Simulation summary

When Ag4CdSi2S7 [Cc, monoclinic] is calculated with DFT-r2SCAN, the largest electro-optic tensor element rij is 2.84 pm/V, the largest EO figure of merit n³r is 42.5 pm/V and the maximum n³r/ε with ε along the applied field is 4.50 pm/V.